Simulation summary

[r2SCAN] BaIrO2 in Cmcm: E_form = -1.76 eV atom⁻¹
[r2SCAN] ScAgAu2 in Pmmn: ε″ (interband, 0.5 eV) = 85, ε″ (interband, 0.75 eV) = 45, ε″ (interband, 1 eV) = 28, ε″ (interband, 1.25 eV) = 20, ε″ (interband, 1.5 eV) = 15, ε″ (interband, 2 eV) = 11
[r2SCAN+rVV10] (AsxSb1−x)2Te3 (x = 0.6335) in R-3m, chemically disordered alloy: heat of mixing = 8.5 meV per atom, Ω (regular solution model) = 0.091 eV per shared site, density ρ = 6.22 g/cm^3, volume expansion relative to Vegard's rule = 1.0 %
[r2SCAN+SOC] Ca4OCl6 in P63mc, hole carriers (remark: The holes are so heavy that they may hop rather than move in bands, which the calculation assumes): S (600 K, doping 1e+18 cm⁻³) = 817 μV K⁻¹, S (600 K, doping 1e+19 cm⁻³) = 619 μV K⁻¹, S (600 K, doping 1e+20 cm⁻³) = 421 μV K⁻¹, S (600 K, doping 1e+21 cm⁻³) = 225 μV K⁻¹
[HSE06] PbPtO4 in C2/m: calculated Eg (direct) = 2.53 eV, calculated fundamental gap including spin–orbit effects = 2.13 eV, calculated smallest direct gap including spin–orbit coupling (SOC) = 2.50 eV
[SevenNet-l3i5 (machine-learned potential)] Mn2Cd2SSe3 in R3m (remark: not the ground state; without LO-TO splitting): highest optical phonon frequency at Γ = 226 cm-1
[r2SCAN] Ta5B2P in I4/mcm, (110) face, outermost layer half a plane of Ta, subsurface Ta2P2: work function φ = 3.71 eV
[r2SCAN+rVV10, corrected for spin-orbit coupling] rock-salt YbS: calculated E_gap = 0.00 eV; vs experiment: optical gap 0.98 eV (optical spectroscopy)